Computed values

[r2SCAN+rVV10] Fr2KSbI6 [Fm-3m]: highest NQR transition frequency for I = 180 MHz